DFT results

Task: estimate the DFT (r2SCAN) result for Sr-åkermanite (strontium magnesium disilicate) [P-421m].
Answer: magnetic moment 0.00 μB per formula unit

Q: What does DFT (r2SCAN) give for FeAgZn2 [P4/mmm]?
A: The magnetic moment is 0.00 μB per formula unit.

Task: estimate the DFT (LDA) result for Heusler Co2NbAl [Fm-3m].
Answer: magnetic moment 1.74 μB per formula unit

Q: What does DFT (r2SCAN) give for Sr3Al2SbO9 [P-3m1]?
A: The magnetic moment is 0.00 μB per formula unit.

Task: estimate the AM05 result for Mn2Au4Pd3 [C2/m] (remark: not the ground state).
Answer: magnetic moment 8.70 μB per formula unit

Task: estimate the DFT (r2SCAN) result for Cu3Mg2GaO8 [R-3m].
Answer: magnetic moment 0.00 μB per formula unit

Q: What does DFT (r2SCAN) give for Be6BN4 [R3m]?
A: The magnetic moment is 0.00 μB per formula unit.

Q: What does r2SCAN+rVV10 give for inverse spinel nickel ferrite [Imma]?
A: The magnetic moment is 2.00 μB per formula unit.

Task: estimate the DFT (r2SCAN) result for Zn2SnSiN4 [Pc].
Answer: magnetic moment 0.00 μB per formula unit

Task: estimate the r2SCAN+rVV10 result for PdTlPb [F-43m].
Answer: magnetic moment 0.00 μB per formula unit

Q: What does DFT (r2SCAN) give for LaAgAl [Pnma]?
A: The magnetic moment is 0.00 μB per formula unit.

Q: What does r2SCAN-L give for MnFe2PtCo2 [P2/m] (remark: another spin order may be lower)?
A: The magnetic moment is 13.74 μB per formula unit.

Task: estimate the r2SCAN+rVV10 result for rhombohedral germanium selenide [R3m].
Answer: magnetic moment 0.00 μB per formula unit

Task: estimate the r2SCAN+U+rVV10 result for CsVI3 [P63/mmc].
Answer: magnetic moment 0.00 μB per formula unit

Q: What does DFT (r2SCAN) give for TiPdSi [Pnma]?
A: The magnetic moment is 0.00 μB per formula unit.

Task: estimate the DFT (r2SCAN) result for Ru3Co2Ni [P4/mmm] (remark: another spin order may be lower).
Answer: magnetic moment 7.27 μB per formula unit